DFT results

r2SCAN run on TiTaRh in Cmcm finished: mean Bader charge (Ti) = 1.35 e, mean Bader charge (Ta) = 0.19 e, mean Bader charge (Rh) = -1.54 e
r2SCAN run on monoclinic Na2B2Se7 in C2/c finished: density = 3.90 g/cm³, energy above competing phases = -13 meV/atom, cohesive energy = 3.44 eV/atom
r2SCAN + SOC run on orthorhombic CuIrSiS4 in Imma, hole-type charge carriers (remark: The undoped crystal's own electrons and holes change the coefficient by 10 μV/K or more up to 10¹⁸ per cm³ at 900 K, and the second set's often at heavier doping and lower temperature too. Those values hang on the gap, and on giving electrons and holes the same relaxation time. r2SCAN usually makes a gap too narrow. HSE06 gives these bands a gap of 2.05 eV) finished: Seebeck coefficient at 600 K (doping 1e+18 per cm³) = 778 μV/K, Seebeck coefficient at 600 K (doping 1e+19 per cm³) = 579 μV/K, Seebeck coefficient at 600 K (doping 1e+20 per cm³) = 381 μV/K, Seebeck coefficient at 600 K (doping 1e+21 per cm³) = 187 μV/K
r2SCAN+U shifted to the HSE06 gap run on triclinic Ca2CrNb2O8 in P-1 finished: onset of direct absorption at 1 per μm = 2.84 eV, calculated onset above band gap = 0.03 eV, onset of direct absorption at 10 per μm = 3.42 eV, direct absorption at 589 nm = 0.00 per μm, efficiency of an ideal solar cell 0.5 μm thick by direct absorption = 6.0 %
r2SCAN run on tetragonal BaIrSn2Ge in I4mm finished: electrons per atom (filled shells, Ba 5p) = 6.0, band centre from the Fermi level (filled shells, Ba 5p) = -13.33 eV, electrons per atom (filled shells, Ir 5d) = 8.2, band centre from the Fermi level (filled shells, Ir 5d) = -2.63 eV, electrons per atom (filled shells, Sn 5s) = 1.5, band centre from the Fermi level (filled shells, Sn 5s) = -7.16 eV
r2SCAN+rVV10 run on orthorhombic CsHgAuS2 in Cmme finished: energy above hull = 10 meV/atom, cohesive energy = 2.94 eV/atom, density = 7.02 g/cm³, formation energy with spin-orbit coupling = -0.642 eV/atom
r2SCAN run on trigonal SrYNi2P2 in P-3m1 finished: elastic constant (C11) = 204 GPa, elastic constant (C12) = 80.8 GPa, elastic constant (C13) = 60.5 GPa, elastic constant (C33) = 147 GPa, elastic constant (C44) = 50.3 GPa, elastic constant (C14) = -0.1 GPa
HSE06 run on monoclinic Ba2LaTeO6 in C2/m finished: sizes of the largest moments within atomic spheres (Te) = 0.14 μB, sizes of the largest moments within atomic spheres (O) = 0.12 μB
r2SCAN+rVV10 shifted to the HSE06 gap run on triclinic PdSBr2 in P-1 finished: refractive index at long wavelengths = 2.63, electronic permittivity = 6.93, refractive index at 589 nm = 3.03, birefringence at long wavelengths = 0.576, birefringence at 589 nm = 0.738, onset of direct absorption at 1 per μm = 2.39 eV
SevenNet-l3i5 (machine-learned potential) run on monoclinic FeAsP in P2/m (remark: without LO-TO splitting) finished: top optical phonon = 400 cm-1
r2SCAN+U run on triclinic In2USnBr8 in P-1 finished: other spins edge below the valence band top = 0.01 eV, other spins edge above the conduction band bottom = 0.98 eV
N12 run on cubic MgLu3O in Pm-3m finished: calculated band gap = 0.00 eV
r2SCAN+rVV10 run on Rb2AgRhCl6 in Fm-3m finished: elastic constant (C11) = 71.4 GPa, elastic constant (C12) = 25.5 GPa, elastic constant (C44) = 14.0 GPa
r2SCAN+rVV10 with HSE06 band edges run on Cmc21 SrBi2Ta2O9(100) on P-4m2 InGaP2(001) [zincblende (100)] finished: valence offset (film less substrate) = -2.69 eV, conduction offset (film less substrate) = -0.74 eV
r2SCAN run on rhombohedral Ca4PdAu2 in R-3m finished: resistivity times mean free path along worst axis = 20.8 ×10⁻¹⁶ Ω m²
r2SCAN run on orthorhombic V2Co3Ru in Cmmm finished: quadrupole coupling size (Ru) = 9.77 MHz, highest NQR line (Ru) = 2.77 MHz
r2SCAN+rVV10 run on orthorhombic MgHfSe3 in Cmc2_1 finished: energy of formation = -1.42 eV/atom
HSE06 run on Na5LiBi2O8 in Cmmm finished: calculated band gap = 2.33 eV
HSE06 + SOC run on KLaPdO3 in C2/m, electrons finished: highest power factor over relaxation time (300 K) = 18 ×10¹⁰ W/(m K² s), highest power factor over relaxation time (600 K) = 44 ×10¹⁰ W/(m K² s), highest power factor over relaxation time (900 K) = 69 ×10¹⁰ W/(m K² s)
r2SCAN+U run on cubic Tl4CaPu3O12 in Im-3m finished: sizes of spin moments (with spin-orbit coupling, Pu) = 1.81 μB, net spin moment (with spin-orbit coupling) = 5.64 μB per formula unit
r2SCAN+rVV10 run on SiO2(100) (P4_12_12)/Ba2ZnSb2(010) junction, coincidence cell 2 finished: shortest distance across = 2.42 Å
rVV10 run on monoclinic BiIn2SbTe6 in Pm, (001)-plane biaxial strain: -1.5% finished: lowest optical phonon at the zone centre (negative if imaginary) = 32.05 cm⁻¹
r2SCAN run on tetragonal Ti2FeCoIr2Al2 in P-4m2 (remark: metallic, and in good metals electrons carry most of the heat) finished: bulk over shear modulus = 1.73, longitudinal sound speed = 6.20 km/s, transverse sound speed = 3.54 km/s, mean sound speed = 3.93 km/s, Debye temperature = 495 K, minimum lattice thermal conductivity = 1.3 W/(m K)
PET-MAD-S 1.6 (machine-learned potential) run on trigonal In3HfRh8 in P3m1 finished: energy of formation = -0.28 eV/atom